DFT results

| compound | space group | theory | volume of the conventional unit cell [Å³] | number of formula units Z | volume per atom [Å³] |
|---|---|---|---|---|---|
| MgTaPt2 | P4/mmm | OFR2 | 62.59 | 1 | 15.65 |